Computed values

When Tb2CI2 in P-3m1 is calculated with optB86b-vdW, the E_f is -1.04 eV per atom.
We ran DFT-r2SCAN on VFe4Ga in Cmmm and found that its E_f is -0.12 eV per atom.
We ran r2SCAN+SOC on Bi2Pd in Fm-3m and found that its E_f is -0.16 eV per atom.
We ran DFT-r2SCAN on strontium gallate in Pnma and found that its E_f is -2.36 eV per atom.
When MgInSi in P2_1/m is calculated with DFT-r2SCAN, the E_f is -0.03 eV per atom.
When Zr4Mo2C3 in P3m1 is calculated with DFT-r2SCAN, the E_f is -0.50 eV per atom.
When ZrTi3Au4 in P4mm is calculated with r2SCAN+rVV10 (remark: doubtful: it includes the strain energy of another functional's geometry), the E_f is -0.50 eV per atom.
We ran r2SCAN+U on La3Cu28GeO48 in Cm and found that its E_f is -0.87 eV per atom.
When Sr2OsGa in R3m is calculated with SevenNet-l3i5 (machine-learned potential), the E_f is -0.08 eV per atom.
When La4RuAg in C2/c is calculated with DFT-r2SCAN, the E_f is -0.20 eV per atom.
We ran PET-OMat-S (machine-learned potential) on Ti4P5 in I4/m and found that its E_f is -0.94 eV per atom.
When Ca2Ag7In12 in P-6 is calculated with DFT-r2SCAN, the E_f is -0.17 eV per atom.